DFT results

1. tetragonal HfZrGeSi (P4/mmm, tetragonal): AM05 cell volume per atom 19 Å3/atom
2. orthorhombic Cu$_2$MgGeTe$_4$ (Pmn2$_1$, orthorhombic): r²SCAN+rVV10 magnetization M 0.0 μB/atom